Computed values

- ReVW₂S₈ (space group Imm2): r2SCAN meta-GGA mean electron mass 0.76 m_e
- MgMn2SnO6 (space group R3), at 600 K: r²SCAN+U lattice thermal conductivity within one 100 nm grain (a) 3.1 W/(m K), lattice thermal conductivity within one 100 nm grain (b) 3.1 W/(m K), lattice thermal conductivity within one 100 nm grain (c) 2.3 W/(m K)
- Au₂HPS₄ (space group P1), +3% (001) biaxial strain: r2SCAN meta-GGA static permittivity 5.2
- Ru₅NbHf₄ (space group P4/mmm): r2SCAN meta-GGA calculated band gap with spin-orbit coupling 0.00 eV